Calculated properties

BLYP run on barium strontium cobalt oxide BaSrCo4O8 (space group #147), -3% uniaxial strain along [0001] finished: highest spin magnetic moment among all atomic sites = 2.143 Bohr magnetons
r2SCAN+rVV10 run on LaAg3(CN)6·3H2O (space group #193) finished: frequency of the highest phonon mode = 3656 cm^-1, average phonon frequency = 731 cm^-1, Debye temperature θ_D from the average phonon frequency = 1402 K, width of the widest forbidden frequency range between phonon bands = 1347 cm^-1, zero-point energy correction = 135.9 meV atom⁻¹, specific heat c_v at 298 K = 0.638 J/g·K
DFT (r2SCAN) run on Cu4Zr2Te5S (space group Cm), +4.5% biaxial strain in the (001) plane finished: strain energy = 26.78 meV atom⁻¹, mean biaxial stress (tension positive) = 3.712 GPa
DFT (r2SCAN) run on Pd7As2Se2 (space group #12) finished: volume-normalised absorption cross-section of a small spherical particle in water over 400–700 nm = 19 μm²/μm³, volume-normalised absorption cross-section of a small spherical particle in water over 700–1350 nm = 5.5 μm²/μm³